Crystal; Space group; Theory; Net magnetic moment per formula unit [μB]
Cs2TlFeF6; Fm-3m, no. 225; PBE+U; 0.00
HfTi2N4; Cmcm; r2SCAN+rVV10; 0.00